DFT results

| formula | space group | method | result |
|---|---|---|---|
| AlLiSe2 | Pna21, no. 33 | DFT-LDA | cell volume 357.2 Å³; number of formula units Z 4; volume per atom 22.33 Å³ |
| Ni2PtCoFe2 | P4mm, no. 99 | DFT (PBEsol) | volume of the conventional unit cell (6 atoms) 69.75 Å³ |
| V2Sr3O8 | R-3m, no. 166 | DFT (PBEsol) | volume of the unit cell (hexagonal axes) 541.0 Å³; number of formula units Z 3 |
| Cu3Pt5 | Cmmm, no. 65 | EAM (force field) | volume of the unit cell 214.0 Å³; number of formula units Z 2 |